Compound & Symmetry & Method & Result \\
\hline
PtRhMg4Si2 & No. 187 & r2SCAN & average QTAIM atomic volume of Mg 6.2 Å3; average QTAIM atomic volume of Rh 33.7 Å3; average QTAIM atomic volume of Pt 35.3 Å3; average QTAIM atomic volume of Si 20.0 Å3 \\
Al2AgCr & No. 25 & r2SCAN & net magnetization 0.02 Bohr magnetons per atom \\
Mo0.25W0.75S2/tungsten diselenide vdW heterojunction & - & HSE06 with r2SCAN's spin-orbit shift & calculated bandgap of WSe2 1.720 eV; calculated bandgap of Mo0.25W0.75S2 2.048 eV \\
WNb2Si6 & No. 21 & PBEsol & lowest q = 0 optical phonon frequency ν_opt (minus sign if imaginary) 144.6 cm⁻¹; total EPC strength λ 0.298; electron mean free path at 300 K 7.621 nm \\